Cr2(OH)3Cl3 (Cm) was studied in r2SCAN+U (remark: the magnetic order is undecided), where its largest site-resolved magnetic moment equals 2.44 μ_B, its μ0M equals 0.45 T and its energy change from FM to the most stable non-FM ordering equals 0.0 meV per magnetic atom.

BaZnGa (P-6m2) was studied in r2SCAN (remark: the magnetic order is undecided), where its largest site-resolved magnetic moment equals 0.05 μ_B, its μ0M equals 0.03 T and its abs(P(EF)) equals 43 %.